compound  space group  system  method  result
Rb2Au6SnPb  R3m  -  r2SCAN meta-GGA  D_calc 9.574 g/cm3; average nearest-neighbor distance ⟨d_NN⟩ 2.872 Å; cell parameter a 7.218 Å; lattice parameter c 19.36 Å; mean Pb-site bond distance (CN = 6) 2.824 Å
ReEuBa2O6  Fm-3m, no. 225  -  r2SCAN meta-GGA  volume-specific absorption cross-section σ_abs/V of a small sphere in H₂O (400–700 nm) 0.26 μm²/μm³; volume-specific absorption cross-section σ_abs/V of a small sphere in H₂O (700–1350 nm) 19 μm²/μm³
Pd3V  P6_3/mmc, no. 194  +0.75% biaxial strain in the (0001) plane  DFT (PBEsol)  total energy per atom referenced to zero strain 1.840 meV per atom; average in-plane stress (tensile positive) 2.794 GPa
TbHS  P-6m2, no. 187  -  r2SCAN shifted to the HSE06 gap  ordinary-ray index of refraction at a wavelength of 589 nm 2.78; n_c(589 nm) 2.72